alpha-yttrium trialuminide was studied in DFT-LDA, where its total spin moment per formula unit equals 0.00 μB.

Within optB86b-vdW, Cs2Po (Pnma) is found to have a magnetic moment per formula unit of 0.00 μB.

ZnBe4S5 (Imm2) was studied in HSE06 hybrid DFT, where its magnetic moment equals 0.00 μB/formula unit.

La2ZnNiO6 (R-3) was studied in r2SCAN+U, where its net moment equals 0.00 μB/formula unit.

Within r2SCAN meta-GGA, Sc2Se3 (scandium sesquiselenide) (R-3m) is found to have a net moment per formula unit of 0.00 μB.

LaAg2AlS4 (I222) was studied in r2SCAN meta-GGA, where its magnetic moment per formula unit equals 0.00 μB.

Within r2SCAN meta-GGA, CaInCrSe4 (Imma) is found to have a net moment of 0.00 μB per formula unit.

Within HISS, VZn3 (Fm-3m) (remark: another spin order may be lower) is found to have a net moment of 2.52 μB per formula unit.

Sr7MgBi4I4 (Pc) was studied in r2SCAN+rVV10, where its net magnetic moment equals 0.00 μB per formula unit.

Within DFT (PBE), Lu4O4SeS (P2/c) is found to have a net moment of 0.00 μB/formula unit.

LiInTe2 (lithium indium ditelluride) (I41/amd) was studied in r2SCAN+rVV10, where its total magnetic moment per formula unit equals 0.00 μB.

VInO2 (R-3m) was studied in HISS (remark: another spin order may be lower), where its magnetic moment per formula unit equals 2.0 μB.

MoAl12 (Im-3) was studied in DFT (PBEsol), where its magnetic moment per formula unit equals 0.00 μB.

grumiplucite (Bi2HgS4) (C2/m) was studied in r2SCAN+rVV10, where its total spin moment per formula unit equals 0.00 μB.

Within DFT (PBEsol), B4CN2 (P42/mmc) is found to have a net magnetic moment per formula unit of 0.00 μB.

AuVF4 (Pmmn) was studied in PBE+U, where its total spin moment equals 0.00 μB per formula unit.